Calculated properties

Formula	Space group	Theory	Depth of the hole polaron level [eV]	E$_{ST}$(h⁺) [eV]
Ruddlesden-Popper barium orthoplumbate	I4/mmm, No. 139	DFT (r2SCAN)	1.37	0.316